DFT results

1. AuI3K4 (Cmmm): r2SCAN+rVV10 density-of-states mass of conduction electrons 0.75 m0, effective conduction band density of states (300 K) 1.6e+19 per cm³, energy separation between the two lowest conduction bands 0.91 eV, hole effective mass 3.8 m0, hole DOS effective mass 4.4 m0, effective density of states in the valence band at 300 K 2.3e+20 per cm³
2. (1 1 0) Cl4O2PuRb2 surface (C2/m), top layer Cl, then Rb, from the bulk band edges: r2SCAN+rVV10 valence band maximum below the vacuum level 6.37 eV
3. Bi3O2Sr6 (I4/mmm): r2SCAN+rVV10 energy width ΔE of the hyperbolic window 0.00 eV, absorptive part ε2 of the interband dielectric function averaged from 800 to 2500 nm 4.5
4. Bi3Ni2 (R-3c): DFT (r2SCAN) imaginary part of the dielectric constant due to interband transitions at 0.5 eV 126, imaginary part of the dielectric constant due to interband transitions at 0.75 eV 101, imaginary part of the dielectric constant due to interband transitions at 1 eV 66, imaginary part of the dielectric constant due to interband transitions at 1.25 eV 43, imaginary part of the dielectric constant due to interband transitions at 1.5 eV 26, imaginary part of the dielectric constant due to interband transitions at 2 eV 22
5. P4132 Nb3Al2C(100) on Fm-3m NaI(100): r2SCAN+rVV10 (remark: this method failed a lab check: work of separation) interface separation energy 0.642 J/m^2
6. Cd7S6Se (R3m), neutral hydrogen in an interstitial position (H_i), 42-atom cell, μi = μi(pure element): DFT (LDA) (remark: doubtful: it includes the strain energy of another functional's geometry) ΔEf 1.29 eV
7. ScFe4Sb12 (Im-3): DFT (r2SCAN) N_3d(EF) of Sc in states/(eV·Sc atom) 0.78, N_3d(EF) of Fe in states/(eV·Fe atom) 0.40, N_5s(EF) of Sb in states/(eV·Sb atom) 0.021, N_5p(EF) of Sb in states/(eV·Sb atom) 0.13
8. InGa2Al2N5 (I4mm), (110) surface, 6.4 Å film: hybrid DFT (HSE06) valence band maximum below the vacuum level 4.84 eV